{"formula": "Be3O4Sr", "sg": "P-62c", "xc": "DFT (r2SCAN)", "Be–O nearest-neighbor distance [Å]": 1.53, "Sr–O nearest-neighbor distance [Å]": 2.65}
{"formula": "Sc4PtCu3", "sg": "P4/mmm", "xc": "DFT (r2SCAN)", "Sc–Cu nearest-neighbor distance [Å]": 2.81, "Sc–Pt nearest-neighbor distance [Å]": 2.82}
{"formula": "Pd9Ga2Sb", "sg": "P4/mmm", "xc": "DFT (r2SCAN)", "reflectance (λ = 450 nm) [%]": 62, "reflectance (λ = 550 nm) [%]": 65, "reflectance (λ = 633 nm) [%]": 65, "reflectance (λ = 650 nm) [%]": 66}
{"formula": "CdZnSe2", "sg": "Cm", "case": "at 300 K", "xc": "r²SCAN+rVV10", "lattice thermal conductivity along the a axis [W/m·K]": 4.6, "LTC along the b-axis [W/m·K]": 5.2, "phonon thermal conductivity parallel to c [W/m·K]": 4.9}
{"formula": "Hf0.38Si0.32Y0.3O1.26N0.4 glass", "xc": "DFT (r2SCAN)", "remark": "a learned potential made the glass", "zero-frequency dielectric constant": 15.099}
{"formula": "Mo2S6W", "sg": "P-6m2", "xc": "r²SCAN+rVV10 and r²SCAN", "α_h": 0.009, "hole polaron binding energy [meV]": 0.41, "polaron mass for holes [mₑ]": 0.87, "average LO phonon energy [meV]": 48}
{"formula": "At3Gd", "sg": "R-3", "xc": "hybrid DFT (HSE06)", "calculated VBM–CBM gap [eV]": 3.1}
{"formula": "Y3Ag3TeS8", "sg": "R-3m", "xc": "hybrid DFT (HSE06)", "calculated VBM–CBM gap [eV]": 2.2}